Computed values

Mn$_5$NiO$_8$ (R$\bar{3}$m) | MACE-MPA-0 (machine-learned potential) (remark: not the ground state) | cell volume V (hexagonal axes, Z = 3): 481.5 Å³ | volume per atom: 11.46 Å³
TaMoS$_2$Se$_2$ (R3m) | rev-vdW-DF2 | cell volume V (hexagonal axes, Z = 3): 354.2 Å³ | volume per atom: 19.68 Å³